r2SCAN+SOC run on SnGaCuSe4 in I-4, tetragonal, mobile electrons (remark: The undoped crystal's own electrons and holes change the coefficient by 10 μV/K or more up to 10¹⁸ per cm³ at 900 K, and the second set's often at heavier doping and lower temperature too. Those values hang on the gap, and on giving electrons and holes the same relaxation time. r2SCAN usually makes a gap too narrow. HSE06 gives these bands a gap of 1.31 eV) finished: thermopower at 600 K for a doping level of 1e+18 cm⁻³ = -356 μV/K, thermopower at 600 K for a doping level of 1e+19 cm⁻³ = -185 μV/K, thermopower at 600 K for a doping level of 1e+20 cm⁻³ = -116 μV/K
DFT (r2SCAN) run on InAg2S3 in Cc, monoclinic finished: n(Ag 4d) per atom summed over filled states = 9.7, barycentre of the filled part of the Ag 4d band referenced to the Fermi energy = -3.42 eV, n(In 5s) per atom summed over filled states = 1.0, barycentre of the filled part of the In 5s band referenced to the Fermi energy = -6.59 eV, n(In 5p) per atom summed over filled states = 1.5, n(S 3p) per atom summed over filled states = 4.8
SevenNet-l3i5 (machine-learned potential) run on AlIn3As4 in R-3m, rhombohedral, substitutional antimony impurity at the indium site (site 2 of 2), 1-in-12 replacement finished: substitution energy E_sub = 0.25 eV
r2SCAN+rVV10 run on C7H8N6O2S in P-1 finished: hole effective mass along [100] = 5.3 mₑ, hole effective mass mh* at 12° from [010] = 22 mₑ
DFT (r2SCAN) run on Zr3NiPdAuAl3 in P-6 finished: bulk modulus B0 = 146 GPa
hybrid DFT (HSE06) run on Al2Ta5TiC4 in P-3m1, trigonal, neutral carbon vacancy (next to 3 Ta and 3 Ti), pure-element reservoirs, 48-atom supercell (remark: doubtful: it includes the strain energy of another functional's geometry) finished: formation energy E_f = 1.95 eV
DFT (r2SCAN) run on ScCu3Te3 in R-3, rhombohedral finished: shortest Cu–Te distance = 2.58 Å, shortest Sc–Te distance = 2.91 Å
r2SCAN+U shifted to the HSE06 gap run on Pd3NiNa3O8 in C2/m, monoclinic finished: principal refractive index at 589 nm (axis nearly normal to the ab plane) = 2.35, index of refraction for b-polarized light (589 nm) = 2.83, n(589 nm) at 6° from the a axis = 3.18